{"formula": "NiPtTe3", "sg": "R-3m", "xc": "HSE", "calculated E_gap with SO coupling [eV]": 0.00}
{"formula": "orthorhombic Rb2CuTaSe4", "sg": "Fddd, No. 70", "case": "at 300 K", "xc": "r2SCAN+rVV10", "third-order force as a percentage of the second-order force for classical thermal displacements": 21, "four-phonon scattering as a percentage of all scattering of heat-carrying phonons": 15, "100 × κC/(κP + κC)": 14}
{"formula": "rhombohedral C6H14Cl6N2Pt", "sg": "R-3m, No. 166", "xc": "r2SCAN+rVV10", "ab-plane hole mass [m₀]": 7.2, "hole eff. mass (c direction) [m₀]": 18}
{"formula": "beta-V2O5", "sg": "P2_1/m, No. 11", "case": "+2% uniaxial strain along [010]", "xc": "rev-vdW-DF2", "remark": "doubtful: the result may have an error that comes from the set-up or the analysis", "electron effective mass [m₀]": 1.08}
{"formula": "Ba2OTe", "sg": "Cmcm", "xc": "r2SCAN+rVV10", "electron effective mass me* along the c direction [m₀]": 0.34, "effective mass of electrons along the crystallographic a axis [m₀]": 0.56, "effective electron mass in the b direction [m₀]": 1.2}
{"formula": "Ca2Ge7O16", "sg": "P-4b2", "xc": "r2SCANh", "calculated band gap [eV]": 4.89, "experimental value": "optical gap = 5.5 eV (powder, diffuse reflectance)"}
{"formula": "BiMg2GaO6", "sg": "R3", "xc": "r²SCAN", "low-frequency dielectric constant": 13.1}
{"formula": "cubic KPN2", "sg": "Fd-3m, No. 227", "xc": "r²SCAN", "lowest zone-centre optic mode frequency (negative when imaginary) [1/cm]": -218.7}